Task: estimate the PET-MAD-S 1.6 (machine-learned potential) result for In₂SbAlP₃As [Pm].
Answer: E_form -0.20 eV/atom